Calculated properties

Within PBEsol+DMFT, cubic TiNb [Pm3̄m] is found to have an electronic specific-heat coefficient γ of 10.742 mJ/(mol K²). When Ti0.5Nb0.5 (alloy, Im-3m) is measured, the Sommerfeld coefficient is 10.66 mJ/(mol K²) (normal state, low-temperature specific heat). D0a MoNi₃ (biaxial ε∥ = +0.8%, (001) plane) was studied in PBEsol+DMFT, where its electronic specific-heat coefficient γ equals 10.320 mJ/(mol K²). Within PBEsol+DMFT, Ti2NbIn [Cmmm] is found to have an electronic specific-heat coefficient γ of 11.496 mJ/(mol K²). Within PBEsol+DMFT, a (100) film of Ti₂In₅ (ca. 10 Å thick, outermost indium exchanged for gallium) is found to have an electronic specific-heat coefficient γ of 22.918 mJ/(mol K²). Within PBEsol+DMFT, Ca2Mo2NO5 [P4/mmm] (on the lattice of Sr2Mo2NO5) is found to have an electronic specific-heat coefficient γ of 8.52 mJ/(mol K²). orthorhombic ScPd [Cmmm] was studied in PBEsol+DMFT (remark: doubtful: differences from other cells or methods may come from unequal k-meshes, smearings or other settings), where its electronic specific-heat coefficient γ equals 2.994 mJ/(mol K²). As measured, ScPd (CsCl type, Pm-3m) has a Sommerfeld coefficient of 3.68 mJ/(mol K²). cubic VMnSi₂ [F4̄3m] was studied in PBEsol+DMFT, where its electronic specific-heat coefficient γ equals 30.016 mJ/(mol K²). cubic Mn₃Cr₈Si₅ [Pm3̄m] was studied in PBEsol+DMFT, where its electronic specific-heat coefficient γ equals 209.8 mJ/(mol K²). B11 TiAu [P4/nmm] (-0.8% uniaxial strain along [001]) was studied in PBEsol+DMFT, where its electronic specific-heat coefficient γ equals 2.932 mJ/(mol K²). TaFeB4 [P6/mmm] was studied in PBEsol+DMFT, where its electronic specific-heat coefficient γ equals 7.044 mJ/(mol K²). triclinic VNi₄Ga [P1̄] was studied in PBEsol+DMFT, where its electronic specific-heat coefficient γ equals 13.668 mJ/(mol K²). Ca2Co2N3 [C2/m] (at 15 GPa) was studied in PBEsol+DMFT, where its electronic specific-heat coefficient γ equals 16.303 mJ/(mol K²). Within PBEsol+DMFT, NiTi [P31m] (-1% uniaxial strain along [0001]) is found to have an electronic specific-heat coefficient γ of 7.698 mJ/(mol K²). hexagonal Ni₂SnSb [P6̄m2] (biaxial ε∥ = +1.5%, (112̄0) plane) was studied in PBEsol+DMFT, where its electronic specific-heat coefficient γ equals 6.480 mJ/(mol K²). GdFeO3-type lanthanum titanium trioxide (LaTiO3) (+2.25% shear, axes [010] and [001]) was studied in PBEsol+DMFT, where its electronic specific-heat coefficient γ equals 12.765 mJ/(mol K²). orthorhombic RuCu₃Ni₅ [Imm2] was studied in PBEsol+DMFT, where its electronic specific-heat coefficient γ equals 95.31 mJ/(mol K²).